Calculated properties

Formula  Symmetry  Method  Remark  Result
Li3 Te2  P6/mmm  r2SCAN  -  cell volume (Z = 2) 231.5 Å³; volume per atom 23.15 Å³
K1 La1 O6 Zr2  Pmm2  PBEsol  -  cell volume (Z = 1) 140.8 Å³
Cr1 S2  Pa-3  HISS  -  conventional cell volume (12 atoms) 194.2 Å³
Ba2 C9 Sr4  C2/m  r2SCAN  -  cell volume 1104 Å³; number of atoms in the cell 60
Hf1 O4 V1  P-4m2  PET-OMat-S (machine-learned potential)  -  cell volume V (6 atoms) 62.94 Å³; volume per atom 10.49 Å³
Cd1 O2 Zn1  R3m  MACE-MPA-0 (machine-learned potential)  -  cell volume V (hexagonal axes) 174.8 Å³; number of atoms in the cell 12; volume per atom 14.57 Å³
Er2 Ni2 Sn1  Immm  PBEsol  not the ground state  cell volume 190.5 Å³; number of atoms in the cell 10; volume per atom 19.05 Å³
Ca1 Cd1 Mg2 Se3 Te1  Immm  r2SCAN  -  conventional cell volume (16 atoms) 389.9 Å³; volume per atom 24.37 Å³